First-principles data

We ran r²SCAN on TlBO2 [P41] and found that its mean Bader basin volume (Tl) is 33.6 Å³, its mean Bader basin volume (B) is 1.4 Å³ and its mean Bader basin volume (O) is 14.8 Å³.
We ran r²SCAN on Hf3TiZn12 [P4/mmm] and found that its mean Bader basin volume (Hf) is 14.8 Å³, its mean Bader basin volume (Ti) is 11.3 Å³ and its mean Bader basin volume (Zn) is 16.2 Å³.
When Nd2(CO3)3 [I213] is calculated with r²SCAN, the mean Bader basin volume (Nd) is 16.4 Å³, the mean Bader basin volume (C) is 3.3 Å³ and the mean Bader basin volume (O) is 15.7 Å³.
When YTiSn [P4/nmm] is calculated with r²SCAN, the mean Bader basin volume (Y) is 18.1 Å³, the mean Bader basin volume (Ti) is 16.1 Å³ and the mean Bader basin volume (Sn) is 38.4 Å³.
We ran r²SCAN on Ca6Cu2Sn [Immm] and found that its mean Bader basin volume (Ca) is 18.5 Å³, its mean Bader basin volume (Cu) is 36.9 Å³ and its mean Bader basin volume (Sn) is 62.4 Å³.
We ran r²SCAN on Li2La2Ge3 [Cmcm] and found that its mean Bader basin volume (Li) is 3.6 Å³, its mean Bader basin volume (La) is 24.3 Å³ and its mean Bader basin volume (Ge) is 32.2 Å³.
When Fe7Co2 [P-3m1] is calculated with r²SCAN, the mean Bader basin volume (Fe) is 11.3 Å³ and the mean Bader basin volume (Co) is 11.9 Å³.
We ran r2SCAN+rVV10 on Na3Li2I3Br2 [I4/mmm] and found that its mean Bader basin volume (Na) is 10.2 Å³, its mean Bader basin volume (Li) is 3.9 Å³, its mean Bader basin volume (I) is 57.0 Å³ and its mean Bader basin volume (Br) is 43.4 Å³.
We ran r2SCAN+rVV10 on AgScNpSe4 [Imma] and found that its mean Bader basin volume (Ag) is 23.9 Å³, its mean Bader basin volume (Sc) is 10.8 Å³, its mean Bader basin volume (Np) is 20.4 Å³ and its mean Bader basin volume (Se) is 32.6 Å³.
We ran r²SCAN on Ag4Au3Sn [Immm] and found that its mean Bader basin volume (Ag) is 16.8 Å³, its mean Bader basin volume (Au) is 20.0 Å³ and its mean Bader basin volume (Sn) is 18.5 Å³.
We ran r²SCAN on Na2Cr2SbS6 [C2/m] and found that its mean Bader basin volume (Na) is 9.5 Å³, its mean Bader basin volume (Cr) is 9.8 Å³, its mean Bader basin volume (Sb) is 16.9 Å³ and its mean Bader basin volume (S) is 28.3 Å³.
When Ti2CuZn6 [Cmmm] is calculated with r²SCAN, the mean Bader basin volume (Ti) is 12.0 Å³, the mean Bader basin volume (Cu) is 14.3 Å³ and the mean Bader basin volume (Zn) is 15.5 Å³.
When Ca2PoI2 [P-3m1] is calculated with r2SCAN+rVV10, the mean Bader basin volume (Ca) is 14.9 Å³, the mean Bader basin volume (Po) is 52.2 Å³ and the mean Bader basin volume (I) is 53.5 Å³.
We ran r²SCAN on YNi2Zn10 [Cmcm] and found that its mean Bader basin volume (Y) is 15.3 Å³, its mean Bader basin volume (Ni) is 13.7 Å³ and its mean Bader basin volume (Zn) is 14.4 Å³.
When NaUF5·H2O [P21/c] is calculated with r2SCAN+U, the mean Bader basin volume (Na) is 8.7 Å³, the mean Bader basin volume (U) is 15.1 Å³, the mean Bader basin volume (O) is 19.0 Å³, the mean Bader basin volume (H) is 2.0 Å³ and the mean Bader basin volume (F) is 13.8 Å³.
When NaPd3O4 [Pm-3n] is calculated with r²SCAN, the mean Bader basin volume (Na) is 7.2 Å³, the mean Bader basin volume (Pd) is 14.0 Å³ and the mean Bader basin volume (O) is 10.5 Å³.
When Rb2Ta(IO3)6 [R-3] is calculated with r²SCAN, the mean Bader basin volume (Rb) is 25.2 Å³, the mean Bader basin volume (Ta) is 9.3 Å³, the mean Bader basin volume (I) is 17.2 Å³ and the mean Bader basin volume (O) is 15.5 Å³.
When ZnMn2F6 [Pnnm] is calculated with r2SCAN+U, the mean Bader basin volume (Zn) is 8.6 Å³, the mean Bader basin volume (Mn) is 10.3 Å³ and the mean Bader basin volume (F) is 15.1 Å³.
When HfTi2NiPd3As4 [Pm] is calculated with r²SCAN, the mean Bader basin volume (Hf) is 13.6 Å³, the mean Bader basin volume (Ti) is 10.5 Å³, the mean Bader basin volume (Ni) is 12.8 Å³, the mean Bader basin volume (Pd) is 17.8 Å³ and the mean Bader basin volume (As) is 20.5 Å³.
When NbPd2Cu [I4/mmm] is calculated with r²SCAN, the mean Bader basin volume (Nb) is 13.2 Å³, the mean Bader basin volume (Pd) is 16.5 Å³ and the mean Bader basin volume (Cu) is 12.3 Å³.
When Mg2NiO4 [Imma] is calculated with r2SCAN+U, the mean Bader basin volume (Mg) is 4.8 Å³, the mean Bader basin volume (Ni) is 6.8 Å³ and the mean Bader basin volume (O) is 13.4 Å³.
We ran r²SCAN on NiGaAm3S7 [P63] and found that its mean Bader basin volume (Ni) is 10.4 Å³, its mean Bader basin volume (Ga) is 11.7 Å³, its mean Bader basin volume (Am) is 19.9 Å³ and its mean Bader basin volume (S) is 25.1 Å³.
We ran r²SCAN on SrMgAgAl2 [Imm2] and found that its mean Bader basin volume (Sr) is 20.4 Å³, its mean Bader basin volume (Mg) is 8.0 Å³, its mean Bader basin volume (Ag) is 35.1 Å³ and its mean Bader basin volume (Al) is 26.7 Å³.
When Mg6InGa2 [Immm] is calculated with r²SCAN, the mean Bader basin volume (Mg) is 9.5 Å³, the mean Bader basin volume (In) is 54.2 Å³ and the mean Bader basin volume (Ga) is 40.7 Å³.
We ran r2SCAN+rVV10 on KAuTe [Pmma] and found that its mean Bader basin volume (K) is 22.3 Å³, its mean Bader basin volume (Au) is 31.3 Å³ and its mean Bader basin volume (Te) is 44.9 Å³.
When La12Ni5In [Immm] is calculated with r²SCAN, the mean Bader basin volume (La) is 29.7 Å³, the mean Bader basin volume (Ni) is 24.2 Å³ and the mean Bader basin volume (In) is 45.3 Å³.
When CrF3·9H2O [R3] is calculated with r2SCAN+U+rVV10, the mean Bader basin volume (Cr) is 7.6 Å³, the mean Bader basin volume (O) is 18.2 Å³, the mean Bader basin volume (H) is 1.5 Å³ and the mean Bader basin volume (F) is 17.3 Å³.
We ran r2SCAN+rVV10 on MgBr2 [P-3m1] and found that its mean Bader basin volume (Mg) is 5.8 Å³ and its mean Bader basin volume (Br) is 36.8 Å³.
When Bi2O2S (bismuth oxysulfide) [C2/c] is calculated with r²SCAN, the mean Bader basin volume (Bi) is 21.0 Å³, the mean Bader basin volume (O) is 14.3 Å³ and the mean Bader basin volume (S) is 30.4 Å³.
When Pr2(C2O4)3·6H2O [P-1] is calculated with r2SCAN+rVV10, the mean Bader basin volume (Pr) is 16.2 Å³, the mean Bader basin volume (H) is 1.8 Å³, the mean Bader basin volume (C) is 5.1 Å³ and the mean Bader basin volume (O) is 16.5 Å³.
We ran r2SCAN+rVV10 on Ba8BiP4 [C2/m] and found that its mean Bader basin volume (Ba) is 42.0 Å³, its mean Bader basin volume (Bi) is 91.5 Å³ and its mean Bader basin volume (P) is 47.9 Å³.
We ran r²SCAN on CaScFe2Si2C [Cm] and found that its mean Bader basin volume (Ca) is 12.2 Å³, its mean Bader basin volume (Sc) is 11.3 Å³, its mean Bader basin volume (Fe) is 13.8 Å³, its mean Bader basin volume (Si) is 19.5 Å³ and its mean Bader basin volume (C) is 13.6 Å³.